First-principles data

Within diffusion Monte Carlo on cohesion (with LDA's fixed nodes), trigonal Ca2BaO3 in P-3m1 is found to have a DMC cohesive energy of 5.26 eV atom⁻¹.

orthorhombic Li2KCs2I5 in Pnma was studied in diffusion Monte Carlo on cohesion (with LDA's fixed nodes), where its DMC cohesive energy equals 2.86 eV atom⁻¹.

rhombohedral Sr2SbI in R-3m was studied in diffusion Monte Carlo on cohesion (with LDA's fixed nodes), where its DMC cohesive energy equals 3.41 eV atom⁻¹.